Calculated properties

- HfZr2Sn4Sb2 [C2, no. 5]: DFT-r2SCAN interband imaginary permittivity ε″ at 3 eV 18, interband imaginary permittivity ε″ at 5 eV 14
- VWMoSe6 [P3m1]: rVV10 (remark: without LO-TO splitting) maximum zone-center phonon frequency (no LO-TO splitting) 327 1/cm